Y3Sb5O12 [I-43m] by r2SCAN shifted to the HSE06 gap -> n_∞ 2.11, ε_inf 4.47, refractive index n (λ = 589 nm) 2.19, Abbe number 20, optical absorption edge at 1 μm⁻¹ (direct transitions only) 4.26 eV, calculated offset of the absorption onset above the band gap 0.02 eV
ZnRbBrCl2 [No. 11] by r2SCAN+rVV10 shifted to the HSE06 gap -> n_∞ 1.68, ε_inf 2.82, refractive index n (λ = 589 nm) 1.70, long-wavelength refractive-index anisotropy 0.052, 589 nm birefringence 0.057, Abbe number 40
BaGeF6 [No. 166] by r2SCAN shifted to the HSE06 gap -> n_∞ 1.48, ε_inf 2.18, refractive index n (λ = 589 nm) 1.48, long-wavelength refractive-index anisotropy 0.005, 589 nm birefringence 0.006, Abbe number 100
AgK3F6 [No. 14] by r2SCAN -> E_hull 0.0 meV atom⁻¹, cohesive energy (E_coh) 3.41 eV/atom, density ρ 3.23 g cm⁻³
V2Ti5 [No. 139] by PET-OMat-S (machine-learned potential) -> K_0 108 GPa
HfNi2Si2 [I4/mmm] by r2SCAN -> K_0 190 GPa
GaCoSc2C [No. 123] by r2SCAN -> formation energy from the elements -0.5 eV/atom
MgCa2Li4Si2N6 [No. 12], O replacing N (O_N), Wyckoff position 8j (0.18, 0.14, 0.25), chemical potential limit giving the lowest defect formation energy by r2SCAN with HSE06 band edges (remark: further charges may be stable) -> defect formation energy with E_F halfway between the VBM and CBM 0.81 eV